First-principles data

cubic Mn7Zr4Ge6 (#229) by DFT (r2SCAN) -> plasma frequency 2.29 eV, Fermi-surface rms average of vF 2.41 ×10⁵ m/s, ρ0λ product 24.6 ×10⁻¹⁶ Ω m², spin polarization of the current 22 %
hexagonal PdY6Sb2 (#189) by r2SCAN+rVV10 -> plasma frequency 2.23 eV, Fermi-surface rms average of vF 2.88 ×10⁵ m/s, ρ0λ product 31.5 ×10⁻¹⁶ Ω m², minimum plasma frequency 1.35 eV, largest principal value of ωp 3.36 eV, ρλ product along the best axis 14.8 ×10⁻¹⁶ Ω m²
cubic GaNiSb (#216) by DFT (r2SCAN) -> plasma frequency 5.96 eV, Fermi-surface rms average of vF 8.45 ×10⁵ m/s, ρ0λ product 12.2 ×10⁻¹⁶ Ω m²
orthorhombic Sn3GaBa4 (#25) by DFT (r2SCAN) -> plasma frequency 1.75 eV, Fermi-surface rms average of vF 3.44 ×10⁵ m/s, ρ0λ product 66.6 ×10⁻¹⁶ Ω m², minimum plasma frequency 0.36 eV, largest principal value of ωp 2.14 eV, ρλ product along the best axis 45.2 ×10⁻¹⁶ Ω m²
tetragonal Au5AgSc4 (#123) by DFT (r2SCAN) -> plasma frequency 4.95 eV, Fermi-surface rms average of vF 5.78 ×10⁵ m/s, ρ0λ product 12.1 ×10⁻¹⁶ Ω m², minimum plasma frequency 4.81 eV, largest principal value of ωp 5.02 eV, ρλ product along the best axis 11.8 ×10⁻¹⁶ Ω m²
orthorhombic Ga2Zn5Y (#71) by DFT (r2SCAN) -> plasma frequency 4.96 eV, Fermi-surface rms average of vF 7.60 ×10⁵ m/s, ρ0λ product 16.7 ×10⁻¹⁶ Ω m², minimum plasma frequency 4.63 eV, largest principal value of ωp 5.52 eV, ρλ product along the best axis 14.6 ×10⁻¹⁶ Ω m²
tetragonal CuPdRh (#129) by DFT (r2SCAN) -> plasma frequency 5.21 eV, Fermi-surface rms average of vF 3.57 ×10⁵ m/s, ρ0λ product 7.48 ×10⁻¹⁶ Ω m², minimum plasma frequency 4.52 eV, largest principal value of ωp 5.52 eV, ρλ product along the best axis 6.52 ×10⁻¹⁶ Ω m²
tetragonal Mo3Zr (#123) by DFT (r2SCAN) -> plasma frequency 7.36 eV, Fermi-surface rms average of vF 7.01 ×10⁵ m/s, ρ0λ product 6.95 ×10⁻¹⁶ Ω m², minimum plasma frequency 6.98 eV, largest principal value of ωp 7.54 eV, ρλ product along the best axis 6.54 ×10⁻¹⁶ Ω m²
monoclinic W2Zr4C3P3 (#15) by DFT (r2SCAN) -> plasma frequency 2.76 eV, Fermi-surface rms average of vF 4.01 ×10⁵ m/s, ρ0λ product 27.0 ×10⁻¹⁶ Ω m², minimum plasma frequency 2.52 eV, largest principal value of ωp 2.97 eV, ρλ product along the best axis 23.7 ×10⁻¹⁶ Ω m²
monoclinic La4Sr3Te8 (#12) by r2SCAN+rVV10 -> plasma frequency 2.70 eV, Fermi-surface rms average of vF 5.69 ×10⁵ m/s, ρ0λ product 38.5 ×10⁻¹⁶ Ω m², minimum plasma frequency 2.49 eV, largest principal value of ωp 2.84 eV, ρλ product along the best axis 35.6 ×10⁻¹⁶ Ω m²
monoclinic Pd6Ni2V (#12) by DFT (r2SCAN) -> plasma frequency 3.61 eV, Fermi-surface rms average of vF 2.75 ×10⁵ m/s, ρ0λ product 13.1 ×10⁻¹⁶ Ω m², minimum plasma frequency 3.35 eV, largest principal value of ωp 4.00 eV, ρλ product along the best axis 11.4 ×10⁻¹⁶ Ω m²
tetragonal Ta2YSi2 (#139) by DFT (r2SCAN) -> plasma frequency 4.06 eV, Fermi-surface rms average of vF 6.13 ×10⁵ m/s, ρ0λ product 19.5 ×10⁻¹⁶ Ω m², minimum plasma frequency 2.60 eV, largest principal value of ωp 4.62 eV, ρλ product along the best axis 16.0 ×10⁻¹⁶ Ω m²
tetragonal Ag4MgBa5 (#123) by DFT (r2SCAN) -> plasma frequency 3.77 eV, Fermi-surface rms average of vF 4.62 ×10⁵ m/s, ρ0λ product 17.3 ×10⁻¹⁶ Ω m², minimum plasma frequency 3.73 eV, largest principal value of ωp 3.84 eV, ρλ product along the best axis 16.9 ×10⁻¹⁶ Ω m²
monoclinic La4GePSe2 (#10) by r2SCAN+rVV10 -> plasma frequency 3.26 eV, Fermi-surface rms average of vF 6.57 ×10⁵ m/s, ρ0λ product 30.4 ×10⁻¹⁶ Ω m², minimum plasma frequency 3.22 eV, largest principal value of ωp 3.30 eV, ρλ product along the best axis 29.7 ×10⁻¹⁶ Ω m²
tetragonal Ga7ZnSr2 (#115) by DFT (r2SCAN) -> plasma frequency 4.68 eV, Fermi-surface rms average of vF 8.45 ×10⁵ m/s, ρ0λ product 20.4 ×10⁻¹⁶ Ω m², minimum plasma frequency 2.54 eV, largest principal value of ωp 5.44 eV, ρλ product along the best axis 15.7 ×10⁻¹⁶ Ω m²
Ru2PdGa3 (P4/mmm) by DFT (r2SCAN) -> plasma frequency 5.30 eV, Fermi-surface rms average of vF 6.76 ×10⁵ m/s, ρ0λ product 12.7 ×10⁻¹⁶ Ω m², minimum plasma frequency 3.76 eV, largest principal value of ωp 5.93 eV, ρλ product along the best axis 10.1 ×10⁻¹⁶ Ω m²